monoclinic SrAgBiSe₃ in P2₁/m; HSE06 hybrid DFT; unit cell volume 330.7 Å³; number of formula units Z 2